{"compound": "rhombohedral Ag₃SBr", "space_group": "#146", "method": "PET-MAD-S 1.6 (machine-learned potential)", "unit-cell volume (hexagonal axes) [Å³]": 341.6, "number of formula units Z": 3}
{"compound": "cubic Ni₃Si", "space_group": "#221", "method": "DFT-PBEsol", "unit cell volume [Å³]": 41.45, "number of formula units Z": 1}